DFT results

Nb5Mo5Si6 in Cm
functional: r²SCAN
N(E_F): 0.57 per eV per atom

tetragonal MgTiCo2 in #123
functional: r²SCAN
N(E_F): 0.26 per eV per atom

FeSi-type PdAl
functional: r²SCAN
N(E_F): 0.25 per eV per atom

tetragonal Sc4FeRu in #123
functional: r²SCAN
N(E_F): 0.58 per eV per atom

hexagonal Mn2Cu3Ge in #194
functional: r²SCAN
N(E_F): 0.34 per eV per atom

rhombohedral Ba4Pd3NbO12 in #166
functional: r²SCAN
N(E_F): 0.18 per eV per atom

monoclinic Sc2Zr4In3 in #12
functional: r²SCAN
N(E_F): 0.70 per eV per atom

Ni4RhPt5 in P4/mmm
functional: r²SCAN
N(E_F): 0.99 per eV per atom